Computed values

Cr2O8Zr in Pmn21 by r²SCAN => minimum Cr–O interatomic distance 1.56 Å, minimum Zr–O interatomic distance 2.06 Å
KLiSeCl6 in P312 by r²SCAN+rVV10 => conduction-band effective mass 2.70 m_0